DFT-r2SCAN gives Mg7Tl2 in P-31m (remark: with spin-orbit coupling) an energy above the lowest-energy combination of other phases of 54 meV per atom.

r2SCAN+rVV10 predicts that Y2Cu3As4 in P4/nmm has an energy above the lowest-energy combination of other phases of 11 meV per atom and a total DOS at the Fermi energy of 0.20 per eV per atom.

HSE06+D3 predicts that W4Sb(N2)(N3)23 in P1 has an energy above the lowest-energy combination of other phases of 779 meV per atom.

DFT-r2SCAN gives W4BeB4 in Cmcm (remark: with spin-orbit coupling) an energy above the lowest-energy combination of other phases of 61 meV per atom.